First-principles data

Q: What does GGA-PBEsol give for Hf3Si2 (100) in P4/mbm, #127 (film 14.0 angstroms in thickness)?
A: The average DOS within approximately ±0.2 eV of the Fermi level is 0.820 states/eV per atom.